Computed values

We ran DFT-PBEsol on GaAl₂PSb₂ in Cm and found that its avg. NN distance at the Sb site (4 neighbors) is 2.645 Å.